Calculated properties

## monoclinic ZnTi5N6 (space group C2/m)
PBEsol results
modulus of rigidity: 176 GPa
tensile modulus: 438 GPa

## Ba8Ca2Mg (space group C2/m)
r2SCAN results
modulus of rigidity: 6.2 GPa
tensile modulus: 15.5 GPa
Poisson coefficient: 0.25
crystal density: 3.17 g/cm3
incompressibility K: 10.2 GPa
elastic anisotropy index Aᵁ: 1.5

## monoclinic Ni4Zn3Ga2 (space group C2/m)
r2SCAN results
modulus of rigidity: 57.2 GPa
tensile modulus: 153 GPa
Poisson coefficient: 0.34
crystal density: 8.77 g/cm3
incompressibility K: 160 GPa
elastic anisotropy index Aᵁ: 3.1

## orthorhombic RhPdP (space group Pnma)
r2SCAN results
modulus of rigidity: 60.2 GPa
tensile modulus: 163 GPa
Poisson coefficient: 0.36
crystal density: 9.65 g/cm3
incompressibility K: 179 GPa
elastic anisotropy index Aᵁ: 0.49

## Ga7NbO12 (space group P-1)
r2SCAN results
modulus of rigidity: 78 GPa
tensile modulus: 203 GPa

## Mg2Ta2FeCoIr2 (space group P-4m2)
r2SCAN results
modulus of rigidity: 88.8 GPa
tensile modulus: 227 GPa
Poisson coefficient: 0.28
crystal density: 12.8 g/cm3
incompressibility K: 171 GPa
elastic anisotropy index Aᵁ: 0.54

## orthorhombic Mg2CrO2(BO3) (space group Pbam)
r2SCAN+U results
modulus of rigidity: 99.1 GPa
tensile modulus: 250 GPa
Poisson coefficient: 0.26
crystal density: 3.78 g/cm3
incompressibility K: 173 GPa
elastic anisotropy index Aᵁ: 0.85

## ZnSiSb2 (space group I-42d)
r2SCAN+rVV10 results
modulus of rigidity: 35.1 GPa
tensile modulus: 88.1 GPa
Poisson coefficient: 0.25
crystal density: 5.16 g/cm3
incompressibility K: 59.6 GPa
elastic anisotropy index Aᵁ: 0.49